| crystal | symmetry | functional | volume of the conventional unit cell [Å³] | number of formula units Z |
|---|---|---|---|---|
| K2 S1 | Pnma | r²SCAN+rVV10 | 358.0 | 4 |